{"formula": "I-42m Cu2ZnGeS4 (110)/Pnma LaGaO3 (001)", "xc": "r2SCAN+rVV10", "work of separation [J/m²]": 0.93, "shortest distance across [Å]": 1.96, "interface dipole [eV]": 1.47}
{"formula": "Pm-3m NbRh3(111) on P63/mmc MoTe2(0001)", "xc": "r2SCAN+rVV10", "remark": "this method failed a lab check: work of separation", "work of separation [J/m²]": 1.65}